Crystal & Symmetry & Method & Result \\
\hline
filled skutterudite LaRu$_{4}$P$_{12}$ & - & r²SCAN & volume of the unit cell 527.7 Å³; number of formula units Z 2; volume per atom 15.52 Å³ \\
Ti$_{3}$C & R$\bar{3}$c & HSE & volume of the conventional unit cell (hexagonal axes, Z = 6) 340.0 Å³ \\
Si$_{5}$C$_{4}$Sn & R3m & GGA-PBEsol & unit cell volume (hexagonal axes) 415.3 Å³; number of formula units Z 3 \\
CoPt$_{2}$Cu$_{2}$ & P$\bar{3}$m1 & PET-OMat-S (machine-learned potential) & conventional cell volume 67.21 Å³; number of atoms in the cell 5; volume per atom 13.44 Å³ \\
CsI$_{2}$ & C2/m & vdW-DF2 & cell volume V (12 atoms) 691.0 Å³ \\
Y$_{4}$FeAs$_{4}$O & P2$_{1}$/m & r²SCAN+rVV10 & unit cell volume 874.4 Å³; number of formula units Z 4 \\
La$_{3}$Pd$_{4}$Zn$_{4}$ & C2/m & r²SCAN & cell volume 467.7 Å³; number of atoms in the cell 22 \\
Rb2NaFe2S4 & C2/m & r²SCAN & unit cell volume 943.9 Å³; number of formula units Z 4 \\
Co6PdRu & Pmm2 & PET-OMat-S (machine-learned potential) & cell volume (8 atoms) 95.56 Å³ \\
Ta$_{5}$P$_{6}$ & P6$_{3}$/mcm & SevenNet-0 (machine-learned potential) & unit-cell volume (Z = 2) 368.6 Å³; volume per atom 16.75 Å³ \\
MnWO4 & P2/c & r²SCAN+U & volume of the conventional unit cell 139.2 Å³; number of atoms in the cell 12 \\
CrFe$_{6}$Ge & P4/mmm & r²SCAN & unit-cell volume (Z = 1) 95.76 Å³ \\
AgFeGe$_{2}$O$_{6}$ & C2/c & r²SCAN+U & conventional cell volume 483.6 Å³; number of formula units Z 4 \\
BeMg$_{6}$Te$_{7}$ & R3 & PET-OMAD-S (machine-learned potential) & unit cell volume (hexagonal axes, Z = 3) 1320 Å³ \\
Ag$_{2}$CuIn & P3m1 & PET-OMat-S (machine-learned potential) & unit-cell volume 73.13 Å³; number of atoms in the cell 4 \\
Ge$_{3}$C & R$\bar{3}$m & MACE-MPA-0 (machine-learned potential) & unit cell volume (hexagonal axes, 24 atoms) 416.7 Å³ \\
Cd$_{2}$SeTe & P$\bar{4}$m2 & r²SCAN & unit cell volume 127.8 Å³; number of atoms in the cell 4 \\
rhombohedral GdOF & - & GGA-PBEsol & volume of the unit cell (hexagonal axes, Z = 6) 244.2 Å³ \\
Li$_{3}$ZnSc$_{8}$Ni$_{4}$ & I4/mmm & PET-OMat-S (machine-learned potential) & volume of the unit cell 582.2 Å³; number of atoms in the cell 32 \\
ZnAl2Te4 & I-4 & HSE06+D3 & volume of the unit cell (Z = 2) 406.1 Å³ \\
Pd & Fm-3m & GGA-PBEsol & unit cell volume (4 atoms) 58.18 Å³ \\
CdHg$_{4}$S$_{5}$ & R3m & PW91 & cell volume V (hexagonal axes) 781.3 Å³; number of formula units Z 3; volume per atom 26.04 Å³ \\
Ra$_{2}$TeF$_{2}$ & I4/mmm & r²SCAN+D3(BJ)-ATM & unit cell volume (10 atoms) 289.0 Å³ \\
ScGaO$_{3}$ & I4/mcm & GGA-PBEsol & unit cell volume (Z = 4) 206.6 Å³; volume per atom 10.33 Å³ \\
MgGaF$_{5}$ & C222$_{1}$ & r²SCAN & volume of the conventional unit cell 306.9 Å³; number of atoms in the cell 28 \\
CaAuInGa & C2/m & HSE & unit-cell volume (16 atoms) 349.1 Å³; volume per atom 21.82 Å³ \\
ZnO & R3m & MACE-MPA-0 (machine-learned potential) & unit cell volume (hexagonal axes) 372.5 Å³; number of atoms in the cell 30 \\
GeV2O7 & Pa-3 & r²SCAN & cell volume V (40 atoms) 585.2 Å³ \\
SrSiF$_{6}$ & Fm$\bar{3}$m & PBE0 & volume of the conventional unit cell (Z = 4) 553.6 Å³ \\
Ru$_{4}$Zn$_{2}$Si$_{3}$ & I4/mmm & r²SCAN & unit cell volume (Z = 6) 689.6 Å³; volume per atom 12.77 Å³ \\
Al$_{2}$LaCu & F$\bar{4}$3m & MACE-MPA-0 (machine-learned potential) & cell volume 315.3 Å³; number of atoms in the cell 16; volume per atom 19.71 Å³ \\
CaInGeH & P3m1 & r²SCAN & conventional cell volume (4 atoms) 81.31 Å³; volume per atom 20.33 Å³ \\